| crystal | method | barrier height for electrons going from the bottom layer to the top layer [eV] |
|---|---|---|
| vertical tungsten ditelluride/MoₓW₁₋ₓTe₂ (x = 0.5) heterostructure of monolayers | r2SCAN+rVV10 with HSE06 band edges | 0.017 |
| vertical calcium iodide/MoSeTe heterostructure of monolayers | r2SCAN+rVV10 with HSE06 band edges | 0.944 |
| vertical tungsten diselenide/platinum diselenide heterostructure of monolayers | r2SCAN+rVV10 with HSE06 band edges | 0.523 |
| vertical aluminum oxychloride/MoₓW₁₋ₓS₂ (x = 0.5) heterostructure of monolayers | r2SCAN+rVV10 with HSE06 band edges | 2.63 |
| vertical WSeTe/molybdenum diselenide heterostructure of monolayers | r2SCAN+rVV10 with HSE06 band edges | 0.571 |
| ZrNBr on MoSe2 | r2SCAN+rVV10 with HSE06 band edges | -0.611 |